Computed values

r²SCAN predicts that CaZr4S8 (calcium zirconium sulfide) [R-3m, #166] has a ρ × λ (worst axis) of 119 ×10⁻¹⁶ Ω m². r2SCAN+rVV10 predicts that Pnma Sb2Se3(100) on Fm-3m Rb2PtCl6(110) has a work of interfacial separation of 0.14 J m⁻², a shortest nearest-neighbor distance across the interface of 3.10 Å and an interface dipole barrier of -0.20 eV. r2SCAN with HSE06 band edges gives F replacing O in Mg3HgO4 (magnesium mercury oxide) [Cmmm, #65] (Wyck. 4h, x/a = 0.22, y/b = 0, z/c = 0.5, μi fixed by equilibrium with the decomposition phases) an energy of defect formation with the Fermi level at the gap centre of 0.40 eV. GGA-PBEsol gives Co4Pd2PtMn2 [C2/m] a volume per atom of 12.6 Å³ per atom. r²SCAN predicts that Sc3IrAg2 [Cmmm] has a modulus of rigidity (G) of 36.6 GPa, an E of 98.6 GPa, a transverse contraction ratio of 0.35, a density of 8.02 g cm⁻³, a bulk modulus B of 108 GPa and a universal elastic anisotropy index of 0.70. r2SCAN+U predicts that Ba3Co2O8 (barium cobalt oxide) [R-3m, #166] has a modulus of rigidity (G) of 34.1 GPa, an E of 89.4 GPa, a transverse contraction ratio of 0.31, a density of 5.47 g cm⁻³, a bulk modulus B of 77.7 GPa and a universal elastic anisotropy index of 0.33. r²SCAN gives Y2Ni5P3 [Cmc21] an electron occupation of the 4d subshell per yttrium atom of 2.2, a DOS-weighted average of E − EF over occupied Y 4d states of -2.95 eV, an electron occupation of the 3d subshell per nickel atom of 8.9, a DOS-weighted average of E − EF over occupied Ni 3d states of -2.27 eV, an electron occupation of the 3p subshell per phosphorus atom of 3.9 and a DOS-weighted average of E − EF over occupied P 3p states of -4.90 eV. r2SCAN+U predicts that CaPu(PO4)2 [C2/m] has an average Bader volume of Ca of 12.4 Å^3, an average Bader volume of Pu of 16.4 Å^3, an average Bader volume of P of 2.8 Å^3 and an average Bader volume of O of 15.8 Å^3.